{"formula": "CaY7N8", "sg": "Fm-3m", "case": "spin-orbit: if heavy", "xc": "r2SCAN with the coupling to phonons", "linear specific heat coefficient γel (r2SCAN, incl. any SOC correction) [mJ/(mol K²)]": 17.18}
{"formula": "Nb₄Mo₂C₅", "sg": "C2/m, monoclinic", "case": "spin-orbit: if heavy", "xc": "r2SCAN with the coupling to phonons", "linear specific heat coefficient γel (r2SCAN, incl. any SOC correction) [mJ/(mol K²)]": 20.63}